Compound & Space group & Case & Method & Remark & Relative DMFT spectral weight of the magnetic ions at the poorer gap edge (taken as 0 for no gap or a gap set by a wide band) [%] & Electronic heat capacity coefficient by DMFT [mJ/(mol K²)] \\
\hline
NbVCr & Imma & - & r2SCAN+DMFT at 600 K with a fixed double counting & - & 0.00 & 3.78 \\
Ge₂Mn₅NiTi₄ & Amm2, no. 38 & double counting: fixed, bands: r2scan, kelvin: 600 & r2SCAN+DMFT at 600 K with a fixed double counting & - & 0.00 & 55 \\
V6SnSb & Pm-3 & - & PBEsol+DMFT at 600 K with a fixed double counting & - & 0.00 & 24 \\
C₂NdNi & Amm2, no. 38 & - & PBEsol+DMFT at 600 K with a fixed double counting & 4f levels left out & 0.00 & 4.84 \\
MgNi₂P₄ & Fddd, no. 70 & - & PBEsol+DMFT at 600 K with a fixed double counting & - & 0.00 & 9.66 \\
CoDy₆Te₂ & Amm2, no. 38 & - & PBEsol+DMFT at 600 K with a fixed double counting & 4f levels left out & 0.00 & 24.3 \\
LaNiSb & P6₃/mmc, no. 194 & - & r2SCAN+DMFT at 600 K with a fixed double counting & - & 0.00 & 2.73 \\
NbPV & Pnma, no. 62 & - & r2SCAN+DMFT at 600 K with a fixed double counting & - & 0.00 & 5.22 \\
Fe₃NiY₆ & Cm, no. 8 & double counting: fixed, bands: r2scan, kelvin: 600 & r2SCAN+DMFT at 600 K with a fixed double counting & - & 0.00 & 50 \\
Mo₂V₇W₂ & C2/m, no. 12 & - & r2SCAN+DMFT at 600 K with a fixed double counting & - & 0.00 & 34.9 \\
Mn₄TiZr & R3m, no. 160 & double counting: fixed, bands: pbesol, kelvin: 600 & PBEsol+DMFT at 600 K with a fixed double counting & - & 0.00 & 93.0 \\
NiPdSn₂ & P3̄m1, no. 164 & - & PBEsol+DMFT at 600 K with a fixed double counting & - & 0.00 & 5.64 \\